Computed values

TcReTi [#63], wavelength: 633, thickness: 10 / PBEsol / average C_abs/V of a small sphere in water (λ = 400–700 nm): 6.9 μm² per μm³ / average C_abs/V of a small sphere in water (λ = 700–1350 nm): 3.8 μm² per μm³ / ⟨ε_2^inter⟩ (λ = 800–2500 nm): 38.9
PdMo2Nb7 [#166], wavelength: 633, thickness: 10 / r²SCAN / average C_abs/V of a small sphere in water (λ = 400–700 nm): 12.0 μm² per μm³ / average C_abs/V of a small sphere in water (λ = 700–1350 nm): 2.4 μm² per μm³ / ⟨ε_2^inter⟩ (λ = 800–2500 nm): 79.9
antiperovskite InY3C / r²SCAN / average C_abs/V of a small sphere in water (λ = 400–700 nm): 11.6 μm² per μm³